Q: What does r2SCAN meta-GGA give for monoclinic ZnSc$_{2}$F$_{8}$ (C2/m)?
A: The C$_{11}$ is 247 GPa, the C$_{12}$ is 59.5 GPa, the C$_{13}$ is 94.3 GPa, the C$_{22}$ is 199 GPa, the C$_{23}$ is 36.7 GPa and the C$_{33}$ is 88.0 GPa.